Zr₃CuO [Cmcm, orthorhombic] by r²SCAN => DOS(EF) 0.74 per eV per atom
Zr₄GaC₂Sb [P6̄m2, hexagonal] by r²SCAN => DOS(EF) 0.39 per eV per atom
Mo₂Ni₈Pd [C2/m, monoclinic] by r²SCAN => DOS(EF) 1.06 per eV per atom
ordered Hf₀.₂₅Zr₀.₇₅Sb [P3m1, trigonal] by r²SCAN => DOS(EF) 0.40 per eV per atom
Mn₃B [I4̄, tetragonal] by r²SCAN => DOS(EF) 0.46 per eV per atom
Ru₃Ir₅ [Cmmm, orthorhombic] by r²SCAN => DOS(EF) 0.95 per eV per atom
Mg₄CdIn₃ [P4/mmm, tetragonal] by r²SCAN => DOS(EF) 0.40 per eV per atom
La₆Si₂AsI₃ [C2/m, monoclinic] by r2SCAN+rVV10 => DOS(EF) 0.47 per eV per atom
Mg₅AgSn₄ [P4/mmm, tetragonal] by r²SCAN => DOS(EF) 0.37 per eV per atom
HfZr₂Cu₄Si₄ [Immm, orthorhombic] by r²SCAN => DOS(EF) 0.43 per eV per atom
MnAl2 [Fd-3m] by r²SCAN => DOS(EF) 0.43 per eV per atom
C15 TaV2 [Fd-3m] by r²SCAN => DOS(EF) 1.72 per eV per atom
YMgPtAg [F-43m] by r²SCAN => DOS(EF) 0.60 per eV per atom
La₂Pd₃InGa₄ [P4̄m2, tetragonal] by r²SCAN => DOS(EF) 0.51 per eV per atom
Sr2MgPd3As4 [P-4m2] by r²SCAN => DOS(EF) 0.29 per eV per atom
Ti₅Mn₄In [P4/mmm, tetragonal] by r²SCAN => DOS(EF) 0.61 per eV per atom
NbVMo2 [Pmma] by r²SCAN => DOS(EF) 0.62 per eV per atom
Zr₂Fe₂Ge₂C [C2/m, monoclinic] by r²SCAN => DOS(EF) 0.27 per eV per atom
FeSn₄ [I4/mmm, tetragonal] by r²SCAN => DOS(EF) 0.37 per eV per atom
Hf₂ZrAg [P4/mmm, tetragonal] by r²SCAN => DOS(EF) 0.72 per eV per atom
Ba₄SnTeI₂ [P2/m, monoclinic] by r2SCAN+rVV10 => DOS(EF) 0.13 per eV per atom
Ba₂Ag₂Zn₁₅ [R3̄m, rhombohedral] by r²SCAN => DOS(EF) 0.39 per eV per atom
YCo₃Si₇ [R3̄c, rhombohedral] by r²SCAN => DOS(EF) 0.17 per eV per atom
Ni₈Si₂B [C2/m, monoclinic] by r²SCAN => DOS(EF) 0.59 per eV per atom